[DFT (r2SCAN)] Sc2V3Ge4 (#62): energy of formation = -0.69 eV per atom
[r²SCAN+SOC] CaHf(PO4)2 (C2/m), holes: Seebeck coefficient at 600 K (doping 1e+18 per cm³) = 802 μV/K, Seebeck coefficient at 600 K (doping 1e+19 per cm³) = 604 μV/K, Seebeck coefficient at 600 K (doping 1e+20 per cm³) = 405 μV/K, Seebeck coefficient at 600 K (doping 1e+21 per cm³) = 203 μV/K
[DFT (r2SCAN)] Hf2TiAuN (P4/mmm): states at the Fermi level = 0.40 per eV per atom
[hybrid DFT (HSE06)] SrPb5Te6 (C2/m), +4.5% biaxial strain in the (010) plane, other dimensions held: theoretical smallest direct gap = 1.627 eV
[DFT (r2SCAN)] ScNbB3 (101) surface (#63): work function = 3.82 eV
[hybrid DFT (HSE06)] zinc-blende SiGe, complex formed by a substitutional B impurity at the Ge site and a missing Si atom, chemically ordered alloy: binding energy (positive if they attract) (Fermi level at the valence band's top) = 0.45 eV, binding energy (positive if they attract) (Fermi level at mid-gap) = -0.16 eV, binding energy (positive if they attract) (Fermi level at the conduction band's bottom) = -0.77 eV, binding energy (positive if they attract) (between neutral defects) = 0.44 eV
[PET-OMAD-S (machine-learned potential)] BeCd2ZnTe4 (#160): lowest optical phonon at the zone centre (negative if imaginary) = 25.61 cm⁻¹, mean lattice thermal conductivity at 300 K = 3.836 W/(m K), lattice thermal conductivity across the c axis at 300 K = 4.567 W/(m K), lattice thermal conductivity along the c axis at 300 K = 2.374 W/(m K), mean lattice thermal conductivity at 300 K with a single isotope of each element = 3.933 W/(m K)
[DFT (r2SCAN)] Nb3VC2As2 (#156): mean Bader basin volume (Nb) = 12.4 Å³, mean Bader basin volume (V) = 9.0 Å³, mean Bader basin volume (C) = 11.8 Å³, mean Bader basin volume (As) = 20.0 Å³
[r²SCAN+U] Mg2Cr2O7 (#2): shear modulus = 50.2 GPa, Young's modulus = 127 GPa, Poisson ratio = 0.27, density = 3.36 g/cm³, hydrostatic bulk modulus = 90.2 GPa, universal anisotropy index = 0.24
[hybrid DFT (HSE06)] PdF2 (palladium difluoride) (#14): theoretical layer band gap = 3.17 eV
[DFT (r2SCAN)] Ni6RuPt5 (Immm): volume = 13.0 Å³ per atom
[HSE06+SOC] BaNiO3-type barium titanium trisulfide, electrons as charge carriers: Seebeck coefficient at 900 K (doping 1e+18 per cm³) = -32 μV/K, Seebeck coefficient at 900 K (doping 1e+19 per cm³) = -78 μV/K, Seebeck coefficient at 900 K (doping 1e+20 per cm³) = -155 μV/K
[DFT (r2SCAN)] SrLa8Ir5 (#12): states at the Fermi level per eV per atom of its element (Sr 4d) = 0.81, states at the Fermi level per eV per atom of its element (La 5d) = 0.74, states at the Fermi level per eV per atom of its element (La 4f) = 0.062, states at the Fermi level per eV per atom of its element (Ir 5d) = 0.13
[r²SCAN+SOC] AgTiF5 (Immm), electrons: Seebeck coefficient at 900 K (doping 1e+18 per cm³) = -825 μV/K, Seebeck coefficient at 900 K (doping 1e+19 per cm³) = -627 μV/K, Seebeck coefficient at 900 K (doping 1e+20 per cm³) = -429 μV/K, Seebeck coefficient at 900 K (doping 1e+21 per cm³) = -236 μV/K
[r²SCAN+rVV10 with HSE06 band edges] ZrSe3 (zirconium triselenide) (#11), H at an interstitial site (remark: further charges may be stable): transition level above valence band (+1/-1) = 0.91 eV, transition level below conduction band (+1/-1) = 0.13 eV
[DFT (r2SCAN)] Ti2Cu4Pb (Cmcm): density = 8.02 g/cm³, energy above competing phases = 166 meV/atom, cohesive energy = 3.91 eV/atom, states at Fermi level = 0.42 per eV per atom
[r²SCAN+rVV10] MnTeF (#156), using the MnSeF cell parameters: lowest optical phonon at the zone centre (negative if imaginary) = 118.9 cm⁻¹
[r²SCAN+rVV10 with HSE06 band edges] hexagonal MoP(0001) deposited on trigonal MgCl2(0001), coincidence cell 2 (remark: this method failed a lab check: a barrier's change between two metals on one substrate): electron barrier = 0.744 eV, hole barrier = 6.26 eV
[r²SCAN+rVV10] SrGdCuTeS2 (#63): nearest neighbours (Cu–S) = 2.32 Å, nearest neighbours (Cu–Te) = 2.62 Å, nearest neighbours (Gd–S) = 2.78 Å, nearest neighbours (Sr–S) = 3.03 Å
[hybrid DFT (HSE06)] monoclinic ZrO2 (P21/c), Pb on Zr's site: transition level above valence band (0/-2) = 3.04 eV, transition level below conduction band (0/-2) = 2.22 eV
[r²SCANh] Li2ThTe3 (C2/m): static permittivity = 22.2
[DFT (r2SCAN)] BaCoN (Cmcm): largest atomic moment = 1.42 μB, magnetisation = 0.00 T, size of the spin polarisation at Fermi level = 0.00 %
[DFT (r2SCAN)] La2Au4Ge3Sb (P-4m2): density = 10.5 g/cm³
[DFT (r2SCAN)] Ba2Sc2O5 (#123): strongest infrared line = 286 cm-1, strongest infrared line's intensity = 4258 km/mol, total infrared intensity = 8799 km/mol, highest polar longitudinal frequency = 800 cm-1
[DFT (r2SCAN)] TiSi2 on O-terminated diamond(001): interface energy = -3.97 J/m²
[r²SCAN+rVV10 with HSE06 band edges] cubic ScSb(100) deposited on cubic BeSe(110), coincidence cell 2 (remark: this method failed a lab check: a barrier's change between two metals on one substrate): electron barrier = 1.08 eV, hole barrier = 2.26 eV
[DFT (r2SCAN)] AcAg2BSe4 (I222): hole mass (along b) = 0.27 m_e, hole mass (along a) = 0.39 m_e, hole mass (along c) = 0.60 m_e
[DFT (r2SCAN)] Ni5Ga2Sb (#139): permittivity at 633 nm (ε1) = -6.8, permittivity at 633 nm (ε2) = 15
[r²SCAN+rVV10] tetragonal Rb2TeI6 (P4/mnc): gap slope with pressure = -107 meV/GPa, theoretical gap slope with log volume = 1.54 eV, theoretical least direct gap slope with log volume = 0.78 eV, hydrostatic bulk modulus = 14.4 GPa
[DFT (r2SCAN)] Ta2VSe4 (C2/m): states at Fermi level with spin-orbit coupling = 0.38 per eV per atom
[r²SCAN+U+rVV10] Ag5NiCl12 (#12): volume = 22.7 Å³ per atom
[SevenNet-0 (machine-learned potential)] AgNi3Al4 (#123) (remark: without LO-TO splitting): top optical phonon = 375 cm⁻¹